Calculated properties

At the r²SCAN+rVV10 level, monoclinic K2P2S7Y (space group C2) shows an average Bader charge of K of 0.85 e, an average Bader charge of Y of 2.05 e, an average Bader charge of P of 1.52 e and an average Bader charge of S of -0.97 e. At the r²SCAN+rVV10 level, monoclinic Cs2I4InTl (space group P2/m) shows a ⟨V_Bader⟩(Cs) of 41.6 Å³, a ⟨V_Bader⟩(Tl) of 35.0 Å³, a ⟨V_Bader⟩(In) of 34.2 Å³ and a ⟨V_Bader⟩(I) of 57.2 Å³. According to r²SCAN+rVV10, C8H16Au2N8Pt (space group P-1) has a C44 of 5.9 GPa, a C55 of 7.5 GPa, a C66 of 9.4 GPa, a C14 of 4.0 GPa, a C15 of 5.0 GPa and a C16 of 5.2 GPa. At the DFT-r2SCAN level, xenotime O4PY (space group I41/amd) shows a highest Γ phonon frequency (with NAC) of 1184 1/cm. According to HSEsol, rhombohedral Co6W7 (space group R-3m) ((10-10) plane strained biaxially by +2.4%) has a computed band-gap energy of 0.0 eV. According to MACE-MPA-0 (machine-learned potential), NiAgBi4 (space group P4/mmm) has a lowest zone-center optical phonon frequency (negative if imaginary) of 39.17 1/cm. According to DFT-r2SCAN, the monoclinic CaCu2Sn2 (100) surface (space group C2/m) (top layer Ca, then Sn) has a vacuum work function of 2.3 eV. At the r²SCAN+SOC level, monoclinic Ag2O3Te (space group P21/c) shows a spin splitting of the valence band of 0.00 meV, a valence-band spin-splitting coefficient α of 0.00 eV Å, a spin splitting of the conduction band of 0.00 meV and a CB spin-splitting coefficient α of 0.00 eV Å. At the r²SCAN-L level, tetragonal AuBaCdMg2 (space group I4mm) shows a computed band-gap energy of 0.0 eV. According to DFT-r2SCAN, tetragonal FePt5Sb (space group P4/mmm) has a modulus of rigidity of 73.3 GPa, a modulus of elasticity in tension of 196 GPa, a Poisson's ratio of 0.34, a theoretical density of 16.4 g/cm^3, a bulk modulus of 202 GPa and an A_U of 0.46. According to PBE0, Rb2ZrF6 (space group P-3m1) has a computed min. direct gap of 10.00 eV. According to DFT-r2SCAN, the orthorhombic MgY4Zn3 (001) surface (space group Pmmm) (top layer YMg, then Zn and, on the other side, top layer Zn, then Y) has an average surface energy of 1.08 J/m^2 and an average isotropic surface stress (positive = tensile) of 1.0 N/m.